tetragonal BeZn2P2 in I4_1/amd / an optimally tuned hybrid (PBE-based) / optimally tuned short-range exact-exchange fraction 23.7 % / spatial spread of the Wannier orbital on which the hybrid functional is tuned 3.01 Å²
tetragonal LiBeAs in P4/nmm / an optimally tuned hybrid (PBE-based) / optimally tuned short-range exact-exchange fraction 26.8 % / spatial spread of the Wannier orbital on which the hybrid functional is tuned 3.17 Å²
cubic Mg4TeSe3 in P-43m / an optimally tuned hybrid (PBE-based) / optimally tuned short-range exact-exchange fraction 44.5 % / spatial spread of the Wannier orbital on which the hybrid functional is tuned 2.73 Å²
trigonal InGeSe3 in P-31m / an optimally tuned hybrid (PBE-based) / optimally tuned short-range exact-exchange fraction 25.1 % / spatial spread of the Wannier orbital on which the hybrid functional is tuned 5.87 Å²
CsGaSe2-mC64 / an optimally tuned hybrid (PBE-based) / optimally tuned short-range exact-exchange fraction 35.7 % / spatial spread of the Wannier orbital on which the hybrid functional is tuned 2.44 Å²